Simulation summary

PET-OMat, harmonic, on a structure that the potential relaxed and DFT didn't run on Y5Si2 (C2/m) finished: upper-to-lower edge frequency ratio of the lowest phonon band gap (machine-learning potential, 1 if no gap) = 1.18, E_ZP (ML potential) = 26.6 meV atom⁻¹, S_vib (298 K, MLIP) = 265.3 J/(mol K)